First-principles data

1. rhombohedral MnTe (space group R-3m): PET-OMat-S (machine-learned potential) unit cell volume (hexagonal axes, 6 atoms) 143.4 Å³, volume per atom 23.91 Å³
2. FeAu7 (space group Fm-3m): PET-OMat-S (machine-learned potential) (remark: not the ground state) unit cell volume (32 atoms) 557.8 Å³
3. tetragonal ScNbO4 (space group I-4m2): GGA-PBEsol unit cell volume (12 atoms) 156.5 Å³
4. orthorhombic FeCoNi2 (space group Pmmm): GGA-PBEsol (remark: not the ground state) unit cell volume (4 atoms) 41.84 Å³, volume per atom 10.46 Å³
5. rhombohedral Hf2FeAl3 (space group R-3m): r²SCAN unit cell volume (hexagonal axes, Z = 3) 296.3 Å³, volume per atom 16.46 Å³
6. TaSi2 (space group Fddd): GGA-PBE unit cell volume 355.2 Å³, number of atoms in the cell 24, volume per atom 14.80 Å³
7. cubic CsRbIn2I6 (space group Fm-3m): r2SCAN+rVV10 unit cell volume 1753 Å³, number of formula units Z 4, volume per atom 43.82 Å³
8. hexagonal Zr3Co2In3 (space group P-62m): GGA-PBEsol unit cell volume (Z = 1) 146.7 Å³
9. rhombohedral RhPt3Al3Ge (space group R3): GGA-PBE unit cell volume (hexagonal axes) 356.2 Å³, number of atoms in the cell 24
10. orthorhombic Sr3Pd4Sb4 (space group Immm): r2SCAN+rVV10 unit cell volume 553.7 Å³, number of atoms in the cell 22
11. cubic CaAg3 (space group Pm-3m): r²SCAN unit cell volume (4 atoms) 82.48 Å³, volume per atom 20.62 Å³
12. tetragonal In2GaAlN4 (space group P-4m2): SevenNet-l3i5 (machine-learned potential) unit cell volume 107.7 Å³, number of formula units Z 1